VNbO4 in I41/a was studied in r²SCAN+U, where its shortest Nb–O distance equals 1.93 Å and its shortest V–O distance equals 2.00 Å.
Within r²SCANh, Lu2MgTaO5N in P21 is found to have a formation enthalpy of -3.14 eV atom⁻¹.
Pd3MgY2Ge4 in P-4m2 was studied in DFT-r2SCAN, where its Drude plasma energy ħΩ_p equals 4.24 eV, its RMS Fermi velocity equals 6.37 ×10⁵ m/s, its ρ_0 × λ equals 18.1 ×10⁻¹⁶ Ω m², its lowest plasma frequency ω_p equals 3.30 eV, its maximum Drude plasma frequency equals 4.64 eV and its ρ × λ (best axis) equals 15.7 ×10⁻¹⁶ Ω m².
Ti2In3FeO10 in P21 was studied in DFT-HSE06, where its calculated smallest valence-to-conduction band separation at the same k-point equals 3.64 eV.
Within LC-ωPBE, SrPbW2O8 in I-4 is found to have a calculated bandgap of 10.12 eV.
C18H10Cl2N2O2 in P-1 was studied in r²SCAN+rVV10, where its N quadrupolar coupling magnitude equals 2.94 MHz, its max. NQR freq. (N) equals 2.55 MHz, its principal component of the electric field gradient at the chlorine site equals 34.6 ×10²¹ V/m², its chlorine electric field gradient (EFG) asymmetry parameter equals 0.10, its Cl quadrupolar coupling magnitude equals 68.4 MHz and its max. NQR freq. (Cl) equals 34.3 MHz.
FeCaF5 in P21/c (evaluated at temperature T = 300 K) was studied in r²SCAN+U, where its frequency ω at which the normalized cumulative κ_L reaches 50% equals 52 cm-1 and its frequency ω at which the normalized cumulative κ_L reaches 90% equals 323 cm-1.
ScPd2Al in P4/mmm was studied in DFT-r2SCAN, where its Drude plasma energy ħΩ_p equals 5.90 eV, its RMS Fermi velocity equals 6.71 ×10⁵ m/s, its ρ_0 × λ equals 9.84 ×10⁻¹⁶ Ω m², its lowest plasma frequency ω_p equals 5.77 eV, its maximum Drude plasma frequency equals 6.16 eV and its ρ × λ (best axis) equals 8.50 ×10⁻¹⁶ Ω m².
Within DFT-r2SCAN, Y3Ni6Si2 in Im-3m is found to have a principal component of the electric field gradient at the silicon site of -0.48 ×10²¹ V/m² and a silicon electric field gradient (EFG) asymmetry parameter of 0.00.
The (110) surface of TaPt2 in I4/mmm (11.9 Å film) was studied in DFT-HSE06 (remark: doubtful: it includes the strain energy of another functional's geometry), where its γ_surf equals 2.01 J/m2.
Within DFT-r2SCAN, MnBaK2Br6 in P-3m1 is found to have a formation enthalpy of -1.96 eV atom⁻¹.
Within r²SCAN+D3(BJ), Al3Ga3TeSe2S3 in P31m is found to have a theoretical density of 3.833 g cm⁻³, a mean nearest-neighbor separation of 2.405 Å, a unit cell dimension a of 6.449 Å, a c lattice constant of 8.081 Å, an average bond length from Te to its 3 closest atoms of 2.613 Å and an average bond length from Se to its 3 closest atoms of 2.434 Å.